At the DFT-r2SCAN level, C1 Nb1 Ti1 [#160] shows a volume of 13.7 Å^3/atom.